Calculated properties

Calculations on the potassium calcium manganese chloride K3CaMn2Cl9 (P-3m1, trigonal) with HSE yield a calculated bandgap of 5.7 eV.